Computed values

Crystal, Symmetry, Theory, Remark, Result
tetragonal HfLa₂N₂S₂, I4/mmm, r2SCAN + SOC, "The undoped crystal's own electrons and holes change the coefficient by 10 μV/K or more up to 10¹⁸ per cm³ at 900 K, and the second set's often at heavier doping and lower temperature too. Those values hang on the gap, and on giving electrons and holes the same relaxation time. r2SCAN usually makes a gap too narrow. HSE06 gives these bands a gap of 1.62 eV", undoped conductivity over relaxation time (600 K) 0.00027 ×10¹⁸ per Ω m s; undoped conductivity over relaxation time (900 K) 0.014 ×10¹⁸ per Ω m s
tetragonal SnBeAg₂Se₄, I4̄, HSE06 + SOC, -, undoped conductivity over relaxation time (900 K) 0.00098 ×10¹⁸ per Ω m s
rhombohedral As₂TeSe₂, R3m, HSE06 + SOC, -, "undoped conductivity over relaxation time (a, 600 K) 0.012 ×10¹⁸ per Ω m s; undoped conductivity over relaxation time (a, 900 K) 0.24 ×10¹⁸ per Ω m s; undoped conductivity over relaxation time (c, 600 K) 0.0052 ×10¹⁸ per Ω m s; undoped conductivity over relaxation time (c, 900 K) 0.098 ×10¹⁸ per Ω m s"
orthorhombic ZrInCuSe₂S, Cmcm, r2SCAN + SOC, "The undoped crystal's own electrons and holes change the coefficient by 10 μV/K or more up to 10¹⁸ per cm³ at 600 K and up to 10¹⁹ at 900 K, and the second set's often at heavier doping and lower temperature too. Those values hang on the gap, and on giving electrons and holes the same relaxation time. r2SCAN usually makes a gap too narrow. HSE06 gives these bands a gap of 0.79 eV", "undoped conductivity over relaxation time (a, 300 K) 0.00040 ×10¹⁸ per Ω m s; undoped conductivity over relaxation time (a, 600 K) 0.11 ×10¹⁸ per Ω m s; undoped conductivity over relaxation time (a, 900 K) 1.0 ×10¹⁸ per Ω m s; undoped conductivity over relaxation time (b, 300 K) 0.00045 ×10¹⁸ per Ω m s; undoped conductivity over relaxation time (b, 600 K) 0.078 ×10¹⁸ per Ω m s; undoped conductivity over relaxation time (b, 900 K) 0.49 ×10¹⁸ per Ω m s"
monoclinic silver orthovanadate, C2/c, r2SCAN + SOC, "The undoped crystal's own electrons and holes change the coefficient by 10 μV/K or more up to 10¹⁸ per cm³ at 900 K, and the second set's often at heavier doping and lower temperature too. Those values hang on the gap, and on giving electrons and holes the same relaxation time. r2SCAN usually makes a gap too narrow. HSE06 gives these bands a gap of 2.03 eV", "undoped conductivity over relaxation time (best conducting, 600 K) 0.00028 ×10¹⁸ per Ω m s; undoped conductivity over relaxation time (best conducting, 900 K) 0.019 ×10¹⁸ per Ω m s; undoped conductivity over relaxation time (second, 600 K) 9.9e-05 ×10¹⁸ per Ω m s; undoped conductivity over relaxation time (second, 900 K) 0.0070 ×10¹⁸ per Ω m s; undoped conductivity over relaxation time (third, 600 K) 8e-05 ×10¹⁸ per Ω m s; undoped conductivity over relaxation time (third, 900 K) 0.0058 ×10¹⁸ per Ω m s"
orthorhombic MoDyB₄, Pbam, HSE06, -, "undoped conductivity over relaxation time (a, 300 K) 0.00032 ×10¹⁸ per Ω m s; undoped conductivity over relaxation time (a, 600 K) 0.11 ×10¹⁸ per Ω m s; undoped conductivity over relaxation time (a, 900 K) 0.93 ×10¹⁸ per Ω m s; undoped conductivity over relaxation time (b, 300 K) 0.00017 ×10¹⁸ per Ω m s; undoped conductivity over relaxation time (b, 600 K) 0.063 ×10¹⁸ per Ω m s; undoped conductivity over relaxation time (b, 900 K) 0.56 ×10¹⁸ per Ω m s"
monoclinic SnCdCu₂Se₂S₂, C2, HSE06 + SOC, -, undoped conductivity over relaxation time (600 K) 0.0012 ×10¹⁸ per Ω m s
cubic ordered CdTe₀.₇₅Se₀.₂₅, P4̄3m, r2SCAN + SOC, "The undoped crystal's own electrons and holes change the coefficient by 10 μV/K or more up to 10¹⁸ per cm³ at 900 K, and the second set's often at heavier doping and lower temperature too. Those values hang on the gap, and on giving electrons and holes the same relaxation time. r2SCAN usually makes a gap too narrow. HSE06 gives these bands a gap of 1.17 eV", undoped conductivity over relaxation time (600 K) 0.0011 ×10¹⁸ per Ω m s; undoped conductivity over relaxation time (900 K) 0.029 ×10¹⁸ per Ω m s